1. PdW/SiO2 stack: r2SCAN meta-GGA (remark: a learned potential made the glass) effective work function (EWF) 4.463 eV, workfunction of the detached gate metal 4.393 eV, unrelaxed work of separation 0.577 J/m2